First-principles data

Y4AsP2Se (P2/m, no. 10) by PBEsol -> cell volume 181.5 Å³, number of atoms in the cell 8
BaGe2Br6 (R3, no. 146) by vdW-DF-cx -> cell volume (hexagonal axes) 928.3 Å³, number of formula units Z 3
Mg (Fd-3m) by PBEsol -> cell volume (24 atoms) 560.2 Å³
Zr5TiMo12O47Se (Cm) by r2SCAN+rVV10 -> cell volume (Z = 2) 2062 Å³
Ga2PSb (P3m1, no. 156) by LDA -> cell volume 94.45 Å³, number of formula units Z 1, volume per atom 23.61 Å³
TiGaLiS4 (I-4, no. 82) by r2SCAN -> cell volume (Z = 2) 317.7 Å³
SrCaO4 (C2/m, no. 12) by PBEsol -> cell volume 161.1 Å³, number of atoms in the cell 12
CdHgTl2O4 (P4/mmm, no. 123) by r2SCAN -> cell volume 119.4 Å³, number of formula units Z 1
PtFe7 (Im-3m, no. 229) by LDA -> cell volume 181.9 Å³, number of formula units Z 2
FeCr2B2 (Immm, no. 71) by r2SCAN -> cell volume 89.30 Å³, number of atoms in the cell 10
Zn2SeTe (P3m1, no. 156) by PBEsol -> cell volume 401.5 Å³, number of atoms in the cell 16, volume per atom 25.10 Å³
B2NP (P-4m2) by MACE-MPA-0 (machine-learned potential) (remark: doubtful: it relaxed to a cell whose proportions differ from the given one's by over 8%) -> cell volume (Z = 1) 35.25 Å³
V2NbTaO10 (Amm2, no. 38) by WC -> cell volume 428.1 Å³, number of formula units Z 2
WIn2O6 (P4_2/mnm, no. 136) by r2SCAN -> cell volume 221.9 Å³, number of formula units Z 2, volume per atom 12.33 Å³
Mg2STe (P6_3mc, no. 186) by PET-OMat-S (machine-learned potential) -> cell volume 226.6 Å³, number of atoms in the cell 8
Pd33Se4 (Amm2, no. 38) by r2SCAN+rVV10 -> cell volume 1188 Å³, number of formula units Z 2